1. famatinite-type Cu3AsSe4(102) surface: r2SCAN E_surf 0.29 J/m^2
2. MnSb3(211) surface [Im-3, no. 204]: r2SCAN E_surf 0.53 J/m^2
3. CaMgAu2(110) surface [P4/mmm, no. 123], thickness t = 7.2 Å: r2SCAN E_surf 0.74 J/m^2
4. LaPtGa2Al(100) surface [Imm2, no. 44], thickness t = 12.8 Å: r2SCAN+SOC (remark: doubtful: it includes the strain energy of another functional's geometry) E_surf 1.34 J/m^2
5. MgPdAs [I4/mmm], (103) surface: r2SCAN E_surf 0.26 J/m^2
6. SmAg2Zn3 [P6/mmm], (21-31) surface: r2SCAN E_surf 1.21 J/m^2
7. BaPtSe3(30-31) surface [P63/mmc, no. 194]: r2SCAN+rVV10 E_surf 0.54 J/m^2
8. TiMoSi [P-62m], (10-10) surface, 17.8 Å film: PBEsol E_surf 2.60 J/m^2
9. ErHgSn [P63mc], (11-20) surface: r2SCAN E_surf 0.57 J/m^2
10. TlBa16Cu31O32(010) surface [C2/m, no. 12]: r2SCAN E_surf 0.64 J/m^2
11. Y3Zn2Al3 [Cmcm], (110) surface, 8.1 Å film: vdW-DF-cx (remark: doubtful: it includes the strain energy of another functional's geometry) E_surf 1.73 J/m^2
12. wurtzite magnesium telluride(20-21) surface: r2SCAN+rVV10 (remark: perhaps lowered by a distortion) E_surf 0.58 J/m^2
13. Ag16Zn8GeSi7Se32(110) surface [I-4, no. 82]: r2SCAN (remark: may be polar) E_surf 0.45 J/m^2
14. Cd2Sn2Sb3As(111) surface [C2, no. 5]: RPBE E_surf 0.26 J/m^2
15. YNi4As2(211) surface [P42/mnm, no. 136], without spin polarization: r2SCAN E_surf 1.40 J/m^2
16. Ti2V2C3 [C2/m], (31-1) surface: r2SCAN E_surf 2.13 J/m^2
17. Sr4SnN4 [P-1], (-113) surface: r2SCAN+U E_surf 0.79 J/m^2
18. LuNi4Au(110) surface [F-43m, no. 216], terminated by half a layer of Ni over LuNi2Au: r2SCAN E_surf 2.03 J/m^2
19. Sc2V3O8 [C2/m], (101) surface: r2SCAN E_surf 1.33 J/m^2
20. ZrRhAs(010) surface [Pnma, no. 62], thickness t = 3.9 Å: PBEsol E_surf 1.96 J/m^2
21. RuCo5Al6 [Cmmm], (010) surface, 18.1 Å film: HSE06 (remark: doubtful: it includes the strain energy of another functional's geometry) E_surf 2.75 J/m^2
22. Bi2Nb3Te5 [R3m], (10-10) surface: r2SCAN+rVV10 (remark: may be polar) E_surf 1.04 J/m^2
23. Mg2PN3(110) surface [Cmc21, no. 36]: r2SCAN E_surf 1.87 J/m^2
24. LuAP(100) surface [Ia-3, no. 206]: r2SCAN (remark: may be polar) E_surf 2.28 J/m^2
25. NiGeO3 [R3c], (11-26) surface: r2SCAN+U (remark: may be polar) E_surf 1.55 J/m^2
26. Sc17B36Sb(01-12) surface [R-3m, no. 166]: r2SCAN E_surf 2.28 J/m^2
27. Hf2IrAl3(211) surface [Ama2, no. 40]: r2SCAN E_surf 2.17 J/m^2
28. Be2NiO3(116) surface [P42/mmc, no. 131], without spin polarization: r2SCAN E_surf 1.70 J/m^2
29. Ta3W2Mo(100) surface [P2/m, no. 10], thickness t = 8.4 Å: MACE-MPA-0 (machine-learned potential) E_surf 3.49 J/m^2
30. ruthenium(IV) oxide(100) surface [P42/mnm, no. 136]: r2SCAN E_surf 1.73 J/m^2
31. reidite-type hafnium orthosilicate(001) surface, terminated by 2 O over HfSi: r2SCAN E_surf 1.19 J/m^2
32. Tl4SnS4(30-2) surface [C2/m, no. 12]: r2SCAN+rVV10 E_surf 0.26 J/m^2